Simulation summary

Within r2SCAN, a substitutional antimony impurity at the sulfur site (SbS) in monoclinic AgCNS (substitution level 1/8) is found to have a M_tot per cell of 1 μB and a maximum spin magnetic moment on a single atom of 0.127 μB.
A substitutional nitrogen impurity at the oxygen site (NO) (4-fold site) in rhombohedral sodium bismuth zirconium oxide (NaBiZr₂O₆) (R3) (substitution level 1/18) was studied in PBEsol, where its M_tot per cell equals 1 μB and its maximum spin magnetic moment on a single atom equals 0.658 μB.
A substitutional zirconium impurity at the calcium site (ZrCa) (site 2 of 2) in two-layer pseudowollastonite (monocalcium silicate) (substitution level 1/6) was studied in PBEsol, where its M_tot per cell equals 1.938 μB.
Al substituting for Ni in NiWO4 (P2/c) (1 in 4) was studied in r2SCAN (remark: not the ground state), where its M_tot per cell equals 5 μB and its maximum spin magnetic moment on a single atom equals 1.565 μB.
A substitutional iron impurity at the copper site (FeCu) in tetragonal copper cadmium germanium selenide (substitution level 1/8) was studied in PBEsol+U (remark: doubtful: the moment doesn't fit the electron count, so bands are partly filled on this k-mesh), where its M_tot per cell equals 3.378 μB and its maximum spin magnetic moment on a single atom equals 3.267 μB.
Within PBEsol, V substituting for La in hexagonal La2O3 (P-3m1) (1 in 18) is found to have a M_tot per cell of 2 μB.